Simulation summary

PBEsol run on Ti5Be2B4 (space group Immm) finished: cell volume (Z = 2) = 234.3 Å³